EuNbO3 (space group Imma), (011) surface, ending in half a plane of Nb over O
functional: DFT-r2SCAN
moment within spheres of topmost atoms (Eu): 6.59 μB

Cu3TmBa2O6(103) surface (space group P4/mmm), top layer O, then O and O
functional: DFT-r2SCAN
remark: 4f moments left out
moment within spheres of topmost atoms (Cu): 0.32 μB